PBEsol gives MnFeGa [#194] a unit-cell volume of 73.52 Å³ and a number of atoms in the cell of 6.
r2SCAN gives LaCo2Ge2 [I4/mmm] a unit-cell volume of 170.0 Å³ and a number of atoms in the cell of 10.
r2SCAN+rVV10 gives Rb2Hg2PdI8 [C2/m] a unit-cell volume (26 atoms) of 1007 Å³.
r2SCAN predicts that VB (vanadium monoboride) [#62] has a unit-cell volume (8 atoms) of 71.96 Å³.
PET-OMat-S (machine-learned potential) predicts that Mo4Cr [I4/m] has a unit-cell volume (Z = 2) of 150.0 Å³.
LDA predicts that Tl3BiSe3 [#160] has a unit-cell volume (hexagonal axes) of 600.9 Å³ and a number of formula units Z of 3.
r2SCAN gives Cu2HgIn2Se5 [#8] a unit-cell volume (20 atoms) of 510.4 Å³.
PBE predicts that LiNO3 (lithium nitrate) [#167] has a unit-cell volume (hexagonal axes) of 301.2 Å³, a number of atoms in the cell of 30 and a volume per atom of 10.04 Å³.
r2SCAN+D4 gives ScNbI6 [#10] a unit-cell volume of 599.2 Å³ and a number of atoms in the cell of 16.
PBEsol gives SnCo3Ge2 [#191] a unit-cell volume (6 atoms) of 84.96 Å³.
PET-OMat-S (machine-learned potential) gives HfZr2Pt4Ge4 [#71] a unit-cell volume (Z = 2) of 384.3 Å³.
r2SCAN predicts that Li3Ni4CrO8 [C2/m] has a unit-cell volume of 275.5 Å³ and a number of atoms in the cell of 32.
r2SCAN gives YZrTe2 [#166] a unit-cell volume (hexagonal axes) of 331.0 Å³ and a number of formula units Z of 3.
HSEsol predicts that CuIn3Sb2Te2 [#115] has a unit-cell volume of 253.4 Å³ and a number of formula units Z of 1.
r2SCAN+U gives Cu2InCrO4 [#164] a unit-cell volume of 98.40 Å³, a number of atoms in the cell of 8 and a volume per atom of 12.30 Å³.
r2SCAN+rVV10 gives LiSrLaAs2 [#186] a unit-cell volume of 260.5 Å³ and a number of atoms in the cell of 10.